First-principles data

We ran PET-MAD-S 1.6 (machine-learned potential) on Cs$_2$PbF$_2$I$_4$ (I4/mmm) and found that its cell volume V (18 atoms) is 730.3 Å³. When Ni$_5$CuSb$_2$ (Amm2) is calculated with revPBE, the cell volume V (16 atoms) is 221.1 Å³. When SrSnF6 (R-3) is calculated with LDA, the volume of the unit cell (hexagonal axes) is 294.1 Å³, the number of formula units Z is 3 and the volume per atom is 12.25 Å³. When MnGaSn (P4/nmm) is calculated with LDA, the unit cell volume is 97.12 Å³ and the number of atoms in the cell is 6. When TaNbCN (I$\bar{4}$m2) is calculated with PET-OMAD-S (machine-learned potential), the cell volume V is 171.6 Å³ and the number of formula units Z is 4. When CsNaO$_2$ (P6$_3$/mmc) is calculated with r2SCAN, the conventional cell volume is 148.5 Å³ and the number of formula units Z is 2. When Ba$_2$LaNbO$_6$ (C2/m) is calculated with r2SCAN, the cell volume V is 323.6 Å³ and the number of formula units Z is 2. When half-Heusler TiRhSb (F$\bar{4}$3m) is calculated with LDA, the conventional cell volume (12 atoms) is 218.5 Å³ and the volume per atom is 18.21 Å³.